Calculated properties

- tetragonal BaBe<sub>2</sub>As<sub>2</sub> (I4/mcm, tetragonal), (001) surface: r²SCAN+rVV10 surface energy 0.7 J/m²
- Ru2B3 (P63/mmc), (10-12) surface: r2SCAN meta-GGA surface energy 2.9 J/m²
- VRh2Zn (Pmmm), (011) surface, ending in 2 Rh over VZn: r2SCAN meta-GGA surface energy 2.1 J/m²
- tetragonal WMo (P4/nmm, tetragonal), (100) surface, slab thickness = 8.9 Å: r2SCAN meta-GGA surface energy 3.3 J/m²
- hexagonal Fe<sub>3</sub>Pt (P6<sub>3</sub>/mmc, hexagonal), (10-10) surface: r2SCAN meta-GGA surface energy 2.0 J/m²
- NbCo (Pnma), (001) surface, 10.0 Å film: DFT-LDA (remark: doubtful: it includes the strain energy of another functional's geometry) surface energy 2.9 J/m²
- monoclinic Se<sub>5</sub>S (P2/c, monoclinic), (101) surface: r²SCAN+rVV10 surface energy 0.2 J/m²
- hexagonal CoFe4Nd(30-31) (P-6m2): r2SCAN meta-GGA surface energy 1.9 J/m²
- orthorhombic TiSeS (Imma, orthorhombic), (101) surface: r2SCAN meta-GGA surface energy 0.5 J/m²